Computed values

With optPBE-vdW, we obtain for B2Sc3N5 (R3m) a unit-cell volume (hexagonal axes) of 338.8 Å³ and a number of formula units Z of 3. With r²SCAN, we obtain for B2O3 (C2) a unit-cell volume of 1093 Å³ and a number of formula units Z of 8.